Computed values

formula & space group & theory & isochoric heat capacity C$_{V}$ at T = 50 K [J/(mol K)] & isochoric heat capacity C$_{V}$ at T = 100 K [J/(mol K)] & isochoric heat capacity C$_{V}$ at T = 200 K [J/(mol K)] & isochoric heat capacity C$_{V}$ at T = 298 K [J/(mol K)] & isochoric heat capacity C$_{V}$ at T = 600 K [J/(mol K)] & isochoric heat capacity C$_{V}$ at T = 1000 K [J/(mol K)] \\
\hline
Mn(NO3)2 & Pa-3 & r2SCAN+U & 38.7 & 82.8 & 117.9 & 139.5 & 184.5 & 206.1 \\